First-principles data

Crystal	Space group	Case	Functional	Remark	Result	measured
IrTlCs2Br6	Fm-3m	-	r2SCAN+rVV10	-	conduction-band density-of-states effective mass 4.1 m₀; effective density of states in the conduction band at 300 K 2.1e+20 cm^-3; energy separation between the two lowest conduction bands 0.00 eV; m_h* 3.3 m₀; density of states effective mass of holes 12 m₀; N_v at 300 K 1.1e+21 cm^-3	-
amorphous C64Si22H14 at 2.324 g/cm³	-	-	r2SCAN+rVV10	a learned potential made the glass	system pressure 2.5 GPa	-
gamma-Ca2SiO4	-	-	r2SCAN	-	frequency ω of the strongest infrared-active mode 852 cm^-1; highest infrared intensity among the vibrational modes 721 km/mol; sum of infrared (IR) band intensities 4372 km/mol; wavenumber of the highest-lying longitudinal polar phonon 1014 cm^-1	-
Ga4Rh5Cr	Pmmm	-	r2SCAN	-	elastic constant C11 294 GPa; elastic constant C12 141 GPa; elastic constant C13 166 GPa; elastic constant C22 297 GPa; elastic constant C23 169 GPa; elastic constant C33 272 GPa	-
AuCuLaSi2	I-4m2	-	r2SCAN	-	density of states at the Fermi level with spin-orbit coupling 0.26 per eV per atom	-
Fe5Sn	P4/mmm	-	LDA	-	density of electronic states g(E) within roughly 0.2 eV on either side of the Fermi level 0.798 states/eV per atom; spin polarisation of the electronic states near the Fermi level -34.04 %; largest local spin magnetic moment μ_spin 2.589 μ_B	-
Pt5MnTa4	P4/mmm	-	r2SCAN	-	density of states at the Fermi level with spin-orbit coupling 0.37 per eV per atom; cohesion energy calculated with SO coupling 6.60 eV atom⁻¹	-
BiSn3V12	Pmmm	-	r2SCAN	-	ρλ along the worst axis 34.2 ×10⁻¹⁶ Ω m²	-
I-42d CuInS2(110) on F-43m ZnSe(110)	-	-	r2SCAN+rVV10 with HSE06 band edges	this method missed its lab check	conduction-band edge of CuInS2 above that of ZnSe -0.79 eV	-
K2Co(SeO4)2·6H2O	P21/c	-	r2SCAN+U	-	bulk modulus K 27 GPa	-
WO3	P2/c	-	r2SCAN	-	formation enthalpy -2.3 eV atom⁻¹	WO3 (yellow, P21/c): formation enthalpy = -840 kJ/mol (298 K)
orthorhombic SrSnO3	Pnma	Sn on Sr's site	r2SCAN with HSE06 band edges	further charges may be stable	emission bandwidth at 300 K for hole capture by a center of charge 0 0.60 eV	-